Calculated properties

Zn2Fe2OTe3 (P-4m2, no. 115) by r²SCAN and PBEsol+U -> elastic stiffness C11 88.6 GPa, elastic stiffness C12 36.1 GPa, elastic stiffness C13 50.3 GPa, elastic stiffness C33 85.4 GPa, elastic stiffness C44 23.3 GPa, elastic stiffness C66 15.8 GPa